Crystal, Space group, Method, Result
monoclinic O6 Si1 Zr2, C2/c, PBE, unit cell volume 439.2 Å³; number of formula units Z 4
tetragonal Ge1 S8 Si3, I-42m, r2SCAN+D3(BJ), unit cell volume (24 atoms) 505.7 Å³; volume per atom 21.07 Å³
tetragonal Hg1 O2 Zn1, I-4m2, r2SCAN, unit cell volume (8 atoms) 131.0 Å³
rhombohedral Al1 Fe4 Si2 V1, R3m, PBEsol, unit cell volume (hexagonal axes) 513.3 Å³; number of formula units Z 6
monoclinic N3 Ta2 V1, Cm, r2SCAN, unit cell volume (Z = 2) 121.1 Å³
monoclinic Nb5 Se8, C2/m, LDA, unit cell volume (26 atoms) 507.3 Å³
monoclinic titanium trisulphide, P2_1/m, r2SCAN+rVV10, unit cell volume (8 atoms) 148.6 Å³; volume per atom 18.58 Å³
tetragonal Ir2 Sc1 Y2, P4/mbm, r2SCAN, unit cell volume 216.5 Å³; number of formula units Z 2
antifluorite dicalcium silicide, -, r2SCAN, unit cell volume 367.2 Å³; number of atoms in the cell 12
cubic Mn1 Nb1 Ru2, Fm-3m, PW91, unit cell volume (Z = 4) 237.5 Å³; volume per atom 14.84 Å³
cubic cesium tetrathioarsenate, I-43m, r2SCAN+rVV10, unit cell volume (16 atoms) 565.4 Å³
MgInAlO4, R3m, vdW-DF-cx, unit cell volume (hexagonal axes) 241.5 Å³; number of atoms in the cell 21
orthorhombic C1 P2 Sc4, Pbam, r2SCAN+D3(BJ), unit cell volume 246.5 Å³; number of formula units Z 2
tetragonal In1 Ir3 V2, P4/mmm, r2SCAN+SOC, unit cell volume 88.14 Å³; number of atoms in the cell 6
tetragonal Ge2 Nb1 Ta2, P4/mbm, SevenNet-0 (machine-learned potential), unit cell volume (10 atoms) 170.8 Å³
rhombohedral Pb5 Se4 Te1, R-3m, r2SCAN+rVV10, unit cell volume (hexagonal axes) 897.6 Å³; number of formula units Z 3